Crystal & Symmetry & Functional & Cell volume V (hexagonal axes, Z = 3) [Å³] \\
\hline
Sc$_{4}$AuAg$_{2}$Cd & #166 & BEEF-vdW & 502.8 \\